## Ni₆Sc₂Si [P3̄m1, trigonal]
r²SCAN results
unit-cell volume: 115.2 Å³
number of atoms in the cell: 9
volume per atom: 12.80 Å³